According to r2SCAN+rVV10 with HSE06 band edges, the K_Na defect in KNaTe [Pnma] (under the most favorable growth conditions for the defect) has a charge-state +1 formation energy (E_F at the VB maximum) of 0.08 eV and a charge-state 0 formation energy (E_F at the VB maximum) of 0.23 eV. At the r2SCAN with HSE06 band edges level, the Si_Ga defect in Ca5Ga6O14 [Cmc21] (8b site (0.14, 0.15, 0.74), under growth conditions most favorable to the defect) (remark: further charges may be stable) shows a charge-state +1 formation energy (E_F at the VB maximum) of -2.91 eV and a charge-state -1 formation energy (E_F at the VB maximum) of 6.78 eV. According to r2SCAN with HSE06 band edges, Ce on Mg's site in MgTa2O6 [Pbcn] (in the growth that favours it most) has a charge-state +2 formation energy (E_F at the VB maximum) of -6.39 eV, a charge-state +1 formation energy (E_F at the VB maximum) of -3.01 eV, a charge-state 0 formation energy (E_F at the VB maximum) of 2.65 eV and a charge-state -3 formation energy (E_F at the VB maximum) of 18.43 eV. At the r2SCAN with HSE06 band edges level, the H_i defect in BaMg(CO3)2 [R-3] (under the most favorable growth conditions for the defect) shows a charge-state +1 formation energy (E_F at the VB maximum) of -1.22 eV and a charge-state -1 formation energy (E_F at the VB maximum) of 4.94 eV.